* CsWF6 (R-3): HSE06+D3 unit cell volume (hexagonal axes) 432.5 Å³, number of atoms in the cell 24
* Ba2LaAl2Sb4 (C2/m): r²SCAN+rVV10 cell volume 593.3 Å³, number of formula units Z 2, volume per atom 32.96 Å³
* D022 VNi3 (I4/mmm): r²SCAN unit-cell volume 86.80 Å³, number of atoms in the cell 8, volume per atom 10.85 Å³
* Co4SiGe (P4/mmm): r²SCAN (remark: doubtful) cell volume V 75.28 Å³, number of formula units Z 1, volume per atom 12.55 Å³
* Y6MnSn2 (P-62m): r²SCAN cell volume (9 atoms) 258.0 Å³
* CdZnTe2 (P-4m2): r²SCAN unit cell volume 126.1 Å³, number of formula units Z 1
* Hf2Ni9Ga (P4/mmm): r²SCAN conventional cell volume 144.8 Å³, number of formula units Z 1, volume per atom 12.07 Å³
* AtCl3 (Cmc2_1): r²SCAN+D3(BJ) (remark: doubtful: it relaxed to a cell whose proportions differ from the given one's by over 8%) cell volume V (16 atoms) 506.3 Å³, volume per atom 31.64 Å³
* MgZn (P6_3/mmc): PBE unit cell volume (12 atoms) 218.1 Å³, volume per atom 18.18 Å³
* SnSi2GeO8 (C2): SevenNet-l3i5 (machine-learned potential) unit cell volume (24 atoms) 390.6 Å³
* LuCoO3 perovskite (Pnma): PBEsol volume of the unit cell (20 atoms) 196.3 Å³
* PbHfO3 (Pbam): HSEsol unit cell volume (40 atoms) 550.8 Å³